Computed values

[r2SCAN+rVV10] Se47Te30Ge23 glass (remark: a learned potential made the glass): mean Born charge of Ge = 2.46 e, mean Born charge of Se = -1.30 e, mean Born charge of Te = 0.17 e
[r2SCAN+rVV10] Y2O3-doped SiO2 glass (8.1 mol% Y2O3) (remark: a learned potential made the glass): mean Born charge of O = -1.71 e, mean Born charge of Si = 3.27 e, mean Born charge of Y = 3.46 e
[r2SCAN+rVV10] Se43Ge32S25 glass (remark: a learned potential made the glass): mean Born charge of Ge = 2.44 e, mean Born charge of S = -1.40 e, mean Born charge of Se = -1.00 e
[r2SCAN+rVV10] Bi2O3-ZrO2-BaO glass (43.9 mol% Bi2O3 and 11.5 mol% BaO, balance ZrO2) (remark: a learned potential made the glass; the cells have voids): mean Born charge of Ba = 2.84 e, mean Born charge of Bi = 3.76 e, mean Born charge of O = -2.55 e, mean Born charge of Zr = 5.20 e
[r2SCAN+rVV10] amorphous Si0.78Zr0.22OxNy (N/(N+O) = 0.35) (remark: a learned potential made the glass): mean Born charge of N = -2.35 e, mean Born charge of O = -1.98 e, mean Born charge of Si = 3.35 e, mean Born charge of Zr = 4.46 e
[r2SCAN+rVV10] In2O3-Ga2O3-ZnO-SnO2 glass (23.3 mol% ZnO, 21.7 mol% SnO2 and 14 mol% Ga2O3, balance In2O3) (remark: a learned potential made the glass): mean Born charge of Ga = 2.98 e, mean Born charge of In = 3.28 e, mean Born charge of O = -2.11 e, mean Born charge of Sn = 4.02 e, mean Born charge of Zn = 2.17 e
[r2SCAN+rVV10] amorphous As24Sb24Te29Se23 (remark: a learned potential made the glass): mean Born charge of As = 0.74 e, mean Born charge of Sb = 3.04 e, mean Born charge of Se = -2.09 e, mean Born charge of Te = -1.49 e
[r2SCAN+rVV10] Al2O3-doped ZnO glass (20.5 mol% Al2O3) (remark: a learned potential made the glass): mean Born charge of Al = 2.68 e, mean Born charge of O = -1.93 e, mean Born charge of Zn = 2.04 e
[r2SCAN+rVV10] Al2O3-doped Ta2O5 glass (16 mol% Al2O3) (remark: a learned potential made the glass): mean Born charge of Al = 3.34 e, mean Born charge of O = -2.37 e, mean Born charge of Ta = 5.94 e
[r2SCAN+rVV10] Ga2O3/ZrO2-doped HfO2 glass (15.6 mol% Ga2O3 and 6.9 mol% ZrO2) (remark: a learned potential made the glass): mean Born charge of Ga = 3.15 e, mean Born charge of Hf = 4.92 e, mean Born charge of O = -2.38 e, mean Born charge of Zr = 5.00 e
[r2SCAN+rVV10] Si0.5Se0.5 glass (remark: a learned potential made the glass): mean Born charge of Se = -1.33 e, mean Born charge of Si = 1.33 e
[r2SCAN+rVV10] amorphous Al77Y12K11 oxide (remark: a learned potential made the glass): mean Born charge of Al = 2.64 e, mean Born charge of K = 1.21 e, mean Born charge of O = -1.86 e, mean Born charge of Y = 3.49 e
[r2SCAN+rVV10] amorphous Si92Mg8 oxide (remark: a learned potential made the glass; the cells have voids): mean Born charge of Mg = 1.95 e, mean Born charge of O = -1.62 e, mean Born charge of Si = 3.22 e
[r2SCAN+rVV10] Si0.8Ca0.2O0.83N0.65 glass (remark: a learned potential made the glass): mean Born charge of Ca = 2.42 e, mean Born charge of N = -2.23 e, mean Born charge of O = -1.88 e, mean Born charge of Si = 3.14 e
[r2SCAN+rVV10] Y2O3-doped ZrO2 glass (10.5 mol% Y2O3) (remark: a learned potential made the glass): mean Born charge of O = -2.56 e, mean Born charge of Y = 3.96 e, mean Born charge of Zr = 5.10 e
[r2SCAN+rVV10] SiO0.78N0.81 glass (remark: a learned potential made the glass): mean Born charge of N = -2.20 e, mean Born charge of O = -1.84 e, mean Born charge of Si = 3.22 e